Task: estimate the GGA-PBE result for Ca4Te3Se (Pm-3m).
Answer: unit cell volume 249.6 Å³ and number of formula units Z 1

Q: What does GGA-PBEsol give for Fe2SbTe (P-6m2)?
A: The unit cell volume (4 atoms) is 67.30 Å³ and the volume per atom is 16.83 Å³.

Q: What does MACE-MPA-0+D3(BJ) (machine-learned potential) give for HfZrGe2O8 (I-4m2)?
A: The unit cell volume is 284.8 Å³ and the number of formula units Z is 2.

Task: estimate the Stillinger-Weber (force field) result for Zn2Cd2SSe2Te (Amm2).
Answer: unit cell volume (16 atoms) 413.4 Å³